First-principles data

When takedaite (tricalcium diborate) is calculated with DFT-r2SCAN, the unit cell volume (hexagonal axes, 66 atoms) is 758.3 Å³ and the volume per atom is 11.49 Å³.

We ran PET-MAD-S 1.6 (machine-learned potential) on Na2PbS2 in P-3m1, no. 164 and found that its volume of the unit cell (5 atoms) is 122.2 Å³ and its volume per atom is 24.44 Å³.

When fcc titanium is calculated with DFT (LDA), the unit cell volume is 64.14 Å³ and the number of atoms in the cell is 4.

We ran DFT (LDA) on InGa3Sb4 in P-43m, no. 215 and found that its cell volume V is 234.2 Å³ and its number of atoms in the cell is 8.

We ran DFT-r2SCAN on La3O3(PO4) in C2/m, no. 12 and found that its cell volume (Z = 12) is 2120 Å³ and its volume per atom is 16.06 Å³.

We ran DFT-PBEsol on In4NPAs2 in I-4, no. 82 and found that its conventional cell volume (Z = 2) is 378.0 Å³.

When Y2PtGe in Amm2, no. 38 is calculated with DFT-PBEsol, the volume of the unit cell (Z = 2) is 175.7 Å³ and the volume per atom is 21.96 Å³.

When GeW2O8 in P2/c, no. 13 is calculated with DFT-HSE06, the unit-cell volume is 246.0 Å³ and the number of atoms in the cell is 22.

When calcite-type vanadium(III) borate is calculated with r2SCAN+U, the volume of the conventional unit cell (hexagonal axes, 30 atoms) is 270.0 Å³.

We ran r2SCAN+rVV10 on SnSb2Te3 in P-3m1, no. 164 and found that its cell volume V (12 atoms) is 382.4 Å³.

We ran DFT (LDA) on CdSnO2 in P4mm, no. 99 and found that its unit-cell volume (4 atoms) is 63.43 Å³ and its volume per atom is 15.86 Å³.

We ran HSEsol on NaInSe2 in I4/mcm, no. 140 and found that its conventional cell volume (16 atoms) is 393.9 Å³ and its volume per atom is 24.62 Å³.

We ran MS0 on In4AlN2Sb3 in R3m, no. 160 and found that its cell volume (hexagonal axes) is 755.1 Å³ and its number of formula units Z is 3.

We ran PET-MAD-S 1.6 (machine-learned potential) on A15 Mo3Ge in Pm-3n and found that its conventional cell volume (Z = 2) is 120.6 Å³ and its volume per atom is 15.07 Å³.

When Cu7Sb in Fm-3m, no. 225 is calculated with DFT-r2SCAN, the volume of the conventional unit cell (32 atoms) is 411.9 Å³ and the volume per atom is 12.87 Å³.

When ZrTi2V2N5 in Immm, no. 71 is calculated with PET-OMat-S (machine-learned potential), the cell volume is 197.5 Å³ and the number of formula units Z is 2.